| Crystal | Symmetry | Functional | Remark | Result |
|---|---|---|---|---|
| BaPd5As3 | Cmcm | DFT (r2SCAN) | - | volume of the unit cell (36 atoms) 683.3 Å³; volume per atom 18.98 Å³ |
| rocksalt SnSe | Fm-3m | DFT-LDA | - | volume of the unit cell (8 atoms) 203.7 Å³; volume per atom 25.47 Å³ |
| Sc3Hf2N4 | R-3m | DFT (r2SCAN) | - | volume of the unit cell (hexagonal axes) 348.7 Å³; number of formula units Z 3 |
| SrZnO2 | Pnma | MACE-MPA-0 (machine-learned potential) | - | volume of the unit cell (16 atoms) 228.5 Å³; volume per atom 14.28 Å³ |
| BiTeCl | P63mc | DFT (r2SCAN) | - | volume of the unit cell 207.6 Å³; number of atoms in the cell 6 |
| BiTlSe2 | R-3m | PET-OMat-S (machine-learned potential) | - | volume of the unit cell (hexagonal axes) 368.6 Å³; number of atoms in the cell 12 |
| MgCd2Te3 | P3m1 | SCAN | - | volume of the unit cell (6 atoms) 206.4 Å³ |
| NiScRhO5 | P21/c | r²SCAN+U | - | volume of the unit cell 348.8 Å³; number of formula units Z 4; volume per atom 10.90 Å³ |
| ScNbBi2 | Pmma | r²SCAN+rVV10 | - | volume of the unit cell 207.0 Å³; number of atoms in the cell 8 |
| InB2N2P | P3m1 | DFT (PBE) | - | volume of the unit cell (6 atoms) 67.71 Å³ |
| Ca3Ir2O6 | R-3c | DFT (PBEsol) | - | volume of the unit cell (hexagonal axes, 66 atoms) 801.0 Å³ |
| hexagonal CuS | - | vdW-DF2 | - | volume of the unit cell (12 atoms) 229.7 Å³ |
| AlSb | F-43m | PBE+D3(BJ) | - | volume of the unit cell 233.4 Å³; number of atoms in the cell 8 |
| ordered Sn0.5Si0.5O2 | C2 | DFT (PBE) | - | volume of the unit cell 423.3 Å³; number of atoms in the cell 24 |
| Co5RhNi5 | P1 | DFT (r2SCAN) | - | volume of the unit cell (Z = 1) 120.9 Å³ |
| NbCr4MoC6 | P-6m2 | PET-OMat-S (machine-learned potential) | - | volume of the unit cell (12 atoms) 110.3 Å³; volume per atom 9.194 Å³ |
| TlMgInCl6 | P312 | DFT (r2SCAN) | - | volume of the unit cell 263.8 Å³; number of formula units Z 1; volume per atom 29.32 Å³ |
| AcSnN | C2/m | r²SCAN+rVV10 | - | volume of the unit cell (12 atoms) 293.3 Å³ |
| CsClF2 | P63/mmc | DFT (r2SCAN) | - | volume of the unit cell 236.4 Å³; number of atoms in the cell 8 |
| Ba3AlSbO7 | I4mm | hybrid DFT (HSE06) | - | volume of the unit cell (Z = 2) 350.9 Å³ |
| Be5Sb2Te4 | I41/amd | DFT (r2SCAN) | - | volume of the unit cell 1040 Å³; number of atoms in the cell 44 |
| ScAuSnS3 | Cmcm | PET-OMat-S (machine-learned potential) | - | volume of the unit cell 552.7 Å³; number of atoms in the cell 24 |
| ScB7N8 | Amm2 | rev-vdW-DF2 | - | volume of the unit cell (Z = 2) 306.2 Å³; volume per atom 9.570 Å³ |
| In2AlPBi2 | I-4m2 | DFT (PBEsol) | - | volume of the unit cell (12 atoms) 374.8 Å³ |
| InGeTe | R-3m | PBEsol+D3(BJ) | - | volume of the unit cell (hexagonal axes) 540.4 Å³; number of formula units Z 6; volume per atom 30.02 Å³ |
| RbTaF3 | Pm-3m | r²SCAN+D3(BJ) | doubtful: the cells may be in different spin or electronic states, so their differences needn't come from the stated change | volume of the unit cell 79.19 Å³; number of atoms in the cell 5 |
| KBe2BO3F2 | R-3c | SevenNet-0 (machine-learned potential) | - | volume of the unit cell (hexagonal axes, Z = 6) 664.1 Å³ |
| NaGaH3 | C2/m | hybrid DFT (HSE06) | - | volume of the unit cell (Z = 4) 273.2 Å³ |
| La2O2Te | I4/mmm | DFT (PBE) | - | volume of the unit cell (10 atoms) 225.7 Å³ |
| α-Ti | - | GFN1-xTB (tight binding) | - | volume of the unit cell 36.45 Å³; number of atoms in the cell 2; volume per atom 18.23 Å³ |
| In2TiO5 | Pnma | DFT (r2SCAN) | - | volume of the unit cell 380.8 Å³; number of formula units Z 4 |
| MgZn4S4Se | Imm2 | DFT (r2SCAN) | - | volume of the unit cell 414.9 Å³; number of formula units Z 2 |